Calculated properties

At the r2SCAN+rVV10 level, Hf2Sb3Te [Cm] shows a mean Bader basin volume (Hf) of 15.3 Å³, a mean Bader basin volume (Sb) of 28.8 Å³ and a mean Bader basin volume (Te) of 30.1 Å³.
According to r2SCAN with HSE06 band edges, Si at the Al position (Si_Al) in CuAlSeS [I2₁2₁2₁, orthorhombic] (remark: further charges may be stable) has a zero phonon line (hole capture at charge -1) of 1.97 eV, a relaxation energy (hole capture at charge -1) of 0.68 eV, a mean phonon energy (hole capture at charge -1) of 18 meV, a lower bound on the Huang Rhys factor (hole capture at charge -1) of 37.7, a classical barrier to nonradiative capture (hole capture at charge -1) of 0.62 eV and an emission peak if radiative (hole capture at charge -1) of 1.30 eV.